Ta4Ni3 (Cmmm, no. 65), neutral tantalum vacancy (V_Ta) (14-fold site), 28-atom supercell by r2SCAN -> mean outward shift of the defect site's first shell of neighbours -0.034 Å, largest shift of a host atom 0.340 Å
Pd2AuBi (P4/mmm) by r2SCAN -> colour CIELAB (L*) 82, colour CIELAB (a*) -1, colour CIELAB (b*) 2, colour CIELAB (C*) 2
ScCuSn (P63mc, no. 186) by HSE06 -> computed band gap with spin-orbit coupling 0.00 eV
ordered In0.75Ga0.25As0.25Sb0.75 (Pm, no. 6), lattice fixed to that of In3GaPSb3 by PBEsol (remark: without LO-TO splitting) -> top optical phonon 218 cm-1
Nb5Au3 (P4/mmm, no. 123) by PBEsol+DMFT -> largest lasting moment of a d shell in the paramagnet 0.124 μB, largest instantaneous moment of a d shell 1.753 μB, mass enhancement of the quasiparticles 1.105
Cs2CaSnBr6 (Fm-3m, no. 225) by r2SCAN+rVV10 -> distance to the next valence band 1.14 eV
Cs3TaS2Se2 (Fmm2) by LDA -> mean electron mass 0.91 m_e
tetragonal CaWO4, strontium replacing calcium (Sr_Ca), 12.5% Sr substitution by LAK -> computed widest gap near the Fermi level 4.598 eV, computed gap between filled and empty levels 4.598 eV
BaCaGe3 (Cmcm) by r2SCAN -> states at the Fermi level 0.37 per eV per atom
ScNb2Ru3 (P4/mmm, no. 123) by r2SCAN -> field gradient Vzz (Sc) -0.32 ×10²¹ V/m², field gradient's asymmetry (Sc) 0.00, quadrupole coupling size (Sc) 1.69 MHz, highest NQR line (Sc) 0.363 MHz, field gradient Vzz (Nb) 0.80 ×10²¹ V/m², field gradient's asymmetry (Nb) 0.00
PtAg3 (Pm-3m, no. 221) by vdW-DF-cx -> bulk modulus 143 GPa
Mn2CoIr9 (P4/mmm, no. 123) by r2SCAN -> computed band gap with spin-orbit coupling 0.00 eV